DFT results

r²SCAN+D4 gives scandium(III) iodide (No. 148) a volumetric mass density of 4.55 g/cm³. When it is measured, the density is 4.65 g/cm³.

r2SCAN gives leningradite (PbCu₃V₂O₈Cl₂) a volumetric mass density of 5.03 g/cm³, a formation energy ΔE_cp relative to the most competing phases of -3 meV/atom and a crystal binding energy relative to isolated atoms of 4.73 eV atom⁻¹. As measured, it has a density of 4.97 g/cm³ (leningradite, single crystal, calculated from X-ray cell).

r²SCAN+U+rVV10 predicts that the thallium iron chloride TlFeCl₄ (No. 88) has a volumetric mass density of 3.90 g/cm³ and a formation energy ΔE_cp relative to the most competing phases of 5 meV/atom.

r2SCAN predicts that CsMnO4 (I41/amd) (no spin) has a volumetric mass density of 3.64 g/cm³ and a crystal binding energy relative to isolated atoms of 4.14 eV atom⁻¹. When CsMnO4 (orthorhombic, Pnma) is measured, the density is 3.597 g/cm³.

r2SCAN gives MnFeO₂(OH)₂ (No. 31) a volumetric mass density of 4.22 g/cm³, a formation energy ΔE_cp relative to the most competing phases of 18 meV/atom and a crystal binding energy relative to isolated atoms of 4.55 eV atom⁻¹.

r²SCAN+rVV10 predicts that NdCo4B4 (P42/n) has a volumetric mass density of 7.62 g/cm³, a formation energy ΔE_cp relative to the most competing phases of -3 meV/atom and a density of states at the Fermi level of 0.38 per eV per atom.

r2SCAN predicts that Ba3SrNb2O9 (P-3m1) has a volumetric mass density of 5.86 g/cm³, a formation energy ΔE_cp relative to the most competing phases of 8 meV/atom and a crystal binding energy relative to isolated atoms of 6.27 eV atom⁻¹.

r²SCAN+U predicts that the manganese tin chloride MnSnCl₄ (No. 43) has a volumetric mass density of 3.28 g/cm³ and a formation energy ΔE_cp relative to the most competing phases of 54 meV/atom.

r2SCAN predicts that intermetallic YAu₂Be₂ (No. 139) has a volumetric mass density of 10.01 g/cm³, a crystal binding energy relative to isolated atoms of 4.19 eV atom⁻¹ and a density of states at the Fermi level of 0.56 per eV per atom.

vdW-DF3-opt2 gives the indium niobium telluride InNbTe₂ (No. 187) a volumetric mass density of 6.69 g/cm³, a formation energy ΔE_cp relative to the most competing phases of 58 meV/atom and a density of states at the Fermi level of 0.55 per eV per atom.

r2SCAN predicts that intermetallic Ce₂Co₂In (No. 127) has a volumetric mass density of 8.46 g/cm³, a crystal binding energy relative to isolated atoms of 4.16 eV atom⁻¹ and a density of states at the Fermi level of 0.98 per eV per atom.

PBE gives the cesium telluride Cs₄Te (No. 221) a volumetric mass density of 2.48 g/cm³, a formation energy ΔE_cp relative to the most competing phases of 89 meV/atom, a crystal binding energy relative to isolated atoms of 1.59 eV atom⁻¹ and a density of states at the Fermi level of 0.38 per eV per atom.

PBEsol gives Sr₄SO₃ (No. 221) a volumetric mass density of 4.505 g/cm³, an average nearest-neighbor distance ⟨d_NN⟩ of 2.707 Å, an a-axis lattice constant of 5.414 Å, an average bond length from O to its 6 closest atoms of 2.707 Å and an average bond length from S to its 6 closest atoms of 2.707 Å.

r²SCAN+rVV10 gives CaCuZnSi2 (I-4m2) a volumetric mass density of 4.50 g/cm³, a formation energy ΔE_cp relative to the most competing phases of -22 meV/atom, a crystal binding energy relative to isolated atoms of 3.95 eV atom⁻¹ and a density of states at the Fermi level of 0.20 per eV per atom.

r²SCAN+D4 predicts that PSBr (No. 14) has a volumetric mass density of 2.95 g/cm³ and a formation energy ΔE_cp relative to the most competing phases of 22 meV/atom.

r2SCAN gives the barium nickel nitride Ba₂Ni₃N₂ (No. 64) a volumetric mass density of 5.90 g/cm³, a crystal binding energy relative to isolated atoms of 4.44 eV atom⁻¹ and a density of states at the Fermi level of 0.37 per eV per atom.

PBE gives BaSrTl6 (P4/mmm) a volumetric mass density of 9.19 g/cm³, a formation energy ΔE_cp relative to the most competing phases of 33 meV/atom, a crystal binding energy relative to isolated atoms of 2.20 eV atom⁻¹ and a density of states at the Fermi level of 0.72 per eV per atom.

r2SCAN predicts that the lithium silicide Li₄Si (No. 164) has a volumetric mass density of 0.97 g/cm³, a formation energy ΔE_cp relative to the most competing phases of 214 meV/atom, a crystal binding energy relative to isolated atoms of 2.22 eV atom⁻¹ and a density of states at the Fermi level of 0.24 per eV per atom.

PBE gives scandium orthoaluminate (No. 146) (R3 ordering, 50% unlike pairs) a volumetric mass density of 3.854 g/cm³, an average nearest-neighbor distance ⟨d_NN⟩ of 1.946 Å, an a-axis lattice constant of 5.099 Å and a lattice parameter c of 27.54 Å. Measurements on ScAlO3 (perovskite, Pnma) find a density of 4.28 g/cm³.

r²SCAN+rVV10 gives intermetallic Na₄Pd₉Pb₃ (No. 221) a volumetric mass density of 10.06 g/cm³, a crystal binding energy relative to isolated atoms of 3.56 eV atom⁻¹ and a density of states at the Fermi level of 0.377 per eV per atom.

r2SCAN predicts that the iron tin sulfide Fe₂SnS₄ (No. 79) has a volumetric mass density of 3.74 g/cm³, a formation energy ΔE_cp relative to the most competing phases of 56 meV/atom and a crystal binding energy relative to isolated atoms of 3.96 eV atom⁻¹. In the lab, Fe2SnS4 (distorted inverse spinel, I41/a) shows a density of 4.32 g/cm³ (single crystal, X-ray density, X-ray diffraction).

r2SCAN predicts that copper(II) sulphide (No. 8) has a volumetric mass density of 4.73 g/cm³, a crystal binding energy relative to isolated atoms of 3.70 eV atom⁻¹ and a density of states at the Fermi level of 0.284 per eV per atom. Experimentally, CuS (P63/mmc) has a cohesive energy of 670.2 kJ/mol (standard enthalpy of atomisation at 298 K). Experimentally, CuS (hexagonal, P63/mmc) has a density of 4.6 g/cm³ (298 K).

r²SCAN+U gives the magnesium nickel oxide Mg₃NiO₄ (No. 15) a volumetric mass density of 4.39 g/cm³ and a formation energy ΔE_cp relative to the most competing phases of 7 meV/atom.

r2SCAN predicts that Na2BaP4O12 (P4/nbm) has a volumetric mass density of 3.22 g/cm³, a formation energy ΔE_cp relative to the most competing phases of 11 meV/atom and a crystal binding energy relative to isolated atoms of 5.28 eV atom⁻¹.

r2SCAN predicts that Ba2HoSbO6 (Fm-3m) has a volumetric mass density of 7.34 g/cm³ and a formation energy ΔE_cp relative to the most competing phases of -115 meV/atom.

r²SCAN+rVV10 gives CsBiSiS₄ (No. 14) a volumetric mass density of 4.24 g/cm³, a formation energy ΔE_cp relative to the most competing phases of -30 meV/atom and a crystal binding energy relative to isolated atoms of 3.89 eV atom⁻¹. Experiment gives it a density of 4.225 g/cm³ (monoclinic, 153 K, from X-ray cell).

r2SCAN gives intermetallic NbZnGa₂ (No. 139) a volumetric mass density of 7.94 g/cm³, a crystal binding energy relative to isolated atoms of 3.64 eV atom⁻¹ and a density of states at the Fermi level of 0.35 per eV per atom.

r2SCAN predicts that ZrNbSi (P-62m) has a volumetric mass density of 6.50 g/cm³, a formation energy ΔE_cp relative to the most competing phases of 101 meV/atom, a crystal binding energy relative to isolated atoms of 6.31 eV atom⁻¹ and a density of states at the Fermi level of 0.96 per eV per atom.

PBE gives K2VMo5S6 (Pm) a volumetric mass density of 4.32 g/cm³, a formation energy ΔE_cp relative to the most competing phases of 19 meV/atom, a crystal binding energy relative to isolated atoms of 4.91 eV atom⁻¹ and a density of states at the Fermi level of 0.30 per eV per atom.

r2SCAN gives CrVO₂(CO₃) (No. 2) a volumetric mass density of 4.21 g/cm³ and a crystal binding energy relative to isolated atoms of 5.84 eV atom⁻¹.

r2SCAN predicts that the strontium nickel germanide SrNi₂Ge₂ (No. 139) has a volumetric mass density of 6.52 g/cm³, a formation energy ΔE_cp relative to the most competing phases of -22 meV/atom, a crystal binding energy relative to isolated atoms of 4.29 eV atom⁻¹ and a density of states at the Fermi level of 0.59 per eV per atom.

r2SCAN gives the zirconium titanium oxide Zr₂Ti₂O₇ (No. 2) a volumetric mass density of 5.07 g/cm³, a formation energy ΔE_cp relative to the most competing phases of 95 meV/atom and a crystal binding energy relative to isolated atoms of 7.08 eV atom⁻¹.